Simulation summary

When tetragonal YAgCr$_2$O$_8$ (space group I$\bar{4}$m2, No. 119) is calculated with r2SCAN+U, the magnetic moment is 0.00 μB per formula unit.
We ran r2SCAN+rVV10 on tetragonal Sr$_2$PbLaI$_3$ (space group P4/mmm, No. 123) and found that its magnetic moment is 0.00 μB per formula unit.
We ran PBE+D3 on A15 Nb3Pb (space group Pm-3n) and found that its magnetic moment is 0.00 μB per formula unit.
When CuO2 (space group Pbca) is calculated with r2SCAN+U, the magnetic moment is 0.00 μB per formula unit.
We ran r²SCAN on tetragonal CuAu$_2$ (space group I4/mmm, No. 139) and found that its magnetic moment is 0.00 μB per formula unit.
When C14 Laves phase UNi$_2$ is calculated with r²SCAN (remark: the magnetic order is undecided), the magnetic moment is 0.00 μB per formula unit.
When RbSr10PbSb9 (space group Iba2) is calculated with r2SCAN+rVV10, the magnetic moment is 0.00 μB per formula unit.
We ran r²SCAN on trigonal InTi$_4$N$_5$ (space group P$\bar{3}$1m, No. 162) and found that its magnetic moment is 0.00 μB per formula unit.
When tetragonal Nb$_3$Si$_2$ (space group P4/mbm, No. 127) is calculated with r²SCAN, the magnetic moment is 0.00 μB per formula unit.
When orthorhombic GeV$_3$OS$_4$ (space group Pbam, No. 55) is calculated with r2SCAN+rVV10, the magnetic moment is 0.00 μB per formula unit.
When ScCu2Zn (space group P63/mmc) is calculated with r²SCAN, the magnetic moment is 0.00 μB per formula unit.
When rhombohedral Be$_2$(NH$_3$)B$_2$N$_2$F$_4$ (space group R3, No. 146) is calculated with r2SCAN+rVV10, the magnetic moment is 0.00 μB per formula unit.
When CaTiF5 (space group Immm) is calculated with HSE (remark: not the ground state), the magnetic moment is 0.00 μB per formula unit.
When triclinic Cs$_3$Fe$_3$Ru$_2$O$_{12}$ (space group P1, No. 1) is calculated with r2SCAN+U, the magnetic moment is 9.0 μB per formula unit.
When orthorhombic SnNb$_2$O$_7$ (space group Pnna, No. 52) is calculated with r2SCAN+rVV10, the magnetic moment is 0.00 μB per formula unit.
We ran r2SCAN+U on monoclinic La$_3$Al$_2$TiO$_9$ (space group C2/m, No. 12) and found that its magnetic moment is 0.00 μB per formula unit.
When monoclinic Fe$_2$CoNi (space group P2/m, No. 10) is calculated with r²SCAN, the magnetic moment is 8.66 μB per formula unit.
We ran r²SCAN on triclinic CaBiHg$_2$F$_7$ (space group P1, No. 1) and found that its magnetic moment is 0.00 μB per formula unit.
We ran r²SCAN on NiZr24W7N48 (space group Cm) and found that its magnetic moment is 0.00 μB per formula unit.
When monoclinic SrFe(TeO$_3$)$_2$ (space group C2/c, No. 15) is calculated with r2SCAN+U, the magnetic moment is 0.00 μB per formula unit.
When trigonal Al$_2$VS$_4$ (space group P$\bar{3}$m1, No. 164) is calculated with r2SCAN+rVV10, the magnetic moment is 0.00 μB per formula unit.
We ran r2SCAN+rVV10 on orthorhombic La$_2$Pt$_3$Ge (space group Pmm2, No. 25) and found that its magnetic moment is 0.00 μB per formula unit.
We ran r2SCAN+rVV10 on hexagonal germanium monotelluride (space group P6$_3$mc, No. 186) and found that its magnetic moment is 0.00 μB per formula unit.
We ran r²SCAN on ZrCu4Cd (space group F-43m) and found that its magnetic moment is 0.00 μB per formula unit.
We ran r²SCAN on orthorhombic Ba$_2$Pd$_5$Ge$_4$ (space group Cmce, No. 64) and found that its magnetic moment is 0.00 μB per formula unit.
When tetragonal KFeTi$_2$O$_6$ (space group P4/mmm, No. 123) is calculated with HSE (remark: another spin order may be lower), the magnetic moment is 5.0 μB per formula unit.
We ran r²SCAN on rhombohedral FeBi$_2$PbO$_6$ (space group R3, No. 146) (remark: another spin order may be lower) and found that its magnetic moment is 3.15 μB per formula unit.
When orthorhombic LuInO$_3$ (space group Ibca, No. 73) is calculated with PBE0, the magnetic moment is 0.00 μB per formula unit.
When Sr2MgSi2O7 (space group P-1) is calculated with r²SCAN, the magnetic moment is 0.00 μB per formula unit.
We ran r2SCAN+D4 on rhombohedral HoSbTe$_3$ (space group R$\bar{3}$m, No. 166) (remark: 4f moments left out) and found that its magnetic moment is 0.00 μB per formula unit.
When NaCl-type gadolinium monosulfide is calculated with r²SCAN, the magnetic moment is 0.00 μB per formula unit.
When spinel manganese orthotitanate (space group Fd$\bar{3}$m, No. 227) is calculated with r2SCAN+U, the magnetic moment is 0.00 μB per formula unit.